Computed values

| compound | symmetry | theory | result |
|---|---|---|---|
| Sb2TeCl | No. 166 | r2SCAN+rVV10 | mean net atomic charge of Sb from Bader analysis 0.51 e; mean net atomic charge of Te from Bader analysis -0.39 e; mean net atomic charge of Cl from Bader analysis -0.63 e |
| MoGdO4F | No. 14 | r²SCAN | mean net atomic charge of Gd from Bader analysis 2.31 e; mean net atomic charge of Mo from Bader analysis 2.77 e; mean net atomic charge of O from Bader analysis -1.07 e; mean net atomic charge of F from Bader analysis -0.79 e |